First-principles data

LAK predicts that α-Dy has a cell volume V of 68.28 Å³ and a number of atoms in the cell of 2.
MACE-MPA-0 (machine-learned potential) predicts that Sn1 U1 in P6_3/mmc, No. 194 has a unit cell volume (4 atoms) of 117.6 Å³.